Simulation summary

Formula & Symmetry & Theory & Result \\
\hline
Fe2Rh6B & Fm-3m & DFT (r2SCAN) & Fe 3d contribution to N(E$_F$) in states per eV per Fe atom 0.23; Rh 4d contribution to N(E$_F$) in states per eV per Rh atom 0.73; B 2p contribution to N(E$_F$) in states per eV per B atom 0.088 \\
orthorhombic Ca$_3$Pd$_4$Bi$_8$ & Pbam, orthorhombic & r2SCAN+rVV10 & Ca 3d contribution to N(E$_F$) in states per eV per Ca atom 0.22; Pd 4d contribution to N(E$_F$) in states per eV per Pd atom 0.22; Bi 6s contribution to N(E$_F$) in states per eV per Bi atom 0.036; Bi 6p contribution to N(E$_F$) in states per eV per Bi atom 0.43 \\